Calculated properties

crystal	space group	system	theory	remark	result	measured
BaY2S4	Cmcm	-	r2SCAN+rVV10	-	energy above the hull (EAH) 29 meV per atom; cohesive energy 5.80 eV per atom; density 4.10 g/cm^3	BaY2S4 (CaFe2O4 type, Pnma): density 4.03 g/cm³ (X-ray density)
SrYAgS3	C2/m	electrons	r2SCAN + SOC	-	S (600 K, doping 1e+18 cm⁻³) -498 uV/K; S (600 K, doping 1e+19 cm⁻³) -303 uV/K; S (600 K, doping 1e+20 cm⁻³) -129 uV/K	-
ordered CdSi0.5Ge0.5P0.5As1.5	P1	-	WC	-	orientationally averaged effective hole mass (harmonic average) 0.077 m_e	-
dhcp praseodymium	P63/mmc	-	DFT-r2SCAN	-	Pr 5d orbital occupancy per atom 2.2; EF-referenced center of mass of the occupied Pr 5d partial DOS -0.91 eV	-
tetragonal MoSi2(001)/λ-NdBO3(101) interface	-	-	r2SCAN+rVV10 with HSE06 band edges	this method failed a lab check: a barrier's change between two metals on one substrate; 4f levels left out	ΦBn 2.89 eV; ΦBp 3.53 eV	-
BeSnGe2As4	I-42m	-	PET-MAD-S 1.6 (machine-learned potential)	-	frequency of the lowest Γ-point optical mode (negative values denote imaginary frequencies) 65.38 cm-1	-
Hf3Pd2Pt	P21/m	-	DFT-r2SCAN	-	density of states at the Fermi level 0.62 per eV per atom	-
Pd(BF4)F	P4/n	-	DFT-r2SCAN	-	square root of the c-axis mean-square displacement (MSD) of Pd at 298 K 0.082 Å; Pd RMS displacement ⊥ c at 298 K 0.101 Å; square root of the c-axis mean-square displacement (MSD) of B at 298 K 0.129 Å; B RMS displacement ⊥ c at 298 K 0.108 Å; square root of the c-axis mean-square displacement (MSD) of F at 298 K 0.142 Å; F RMS displacement ⊥ c at 298 K 0.146 Å	-
CsHgTaCl6	P312	-	r2SCAN+rVV10	-	energy above the hull (EAH) 135 meV per atom; cohesive energy 3.55 eV per atom; density 3.71 g/cm^3; energy of formation including the spin-orbit interaction -1.564 eV per atom	-
Na5BiSe4	Immm	-	r2SCAN+rVV10	-	density-of-states mass of conduction electrons 0.97 m_e; NC (300 K) 2.4e+19 cm⁻³; energy separation between the two lowest conduction bands 1.06 eV; hole effective mass 0.92 m_e; hole DOS mass mdh 3.5 m_e; effective valence band density of states (300 K) 1.6e+20 cm⁻³	-
Ga2AlN2P	Imm2	+1% biaxial strain in the (100) plane	DFT-HSE06	-	calculated minimum direct band gap 1.023 eV; E(ε) − E(0) 2.815 meV per atom; average in-plane normal stress (+ tensile, − compressive) 3.283 GPa	-
SrPd7Sn2P2	C2/m	-	DFT-r2SCAN	-	distance between the nearest palladium and phosphorus atoms 2.27 Å; distance between the nearest palladium and tin atoms 2.62 Å; distance between the nearest strontium and palladium atoms 3.08 Å	-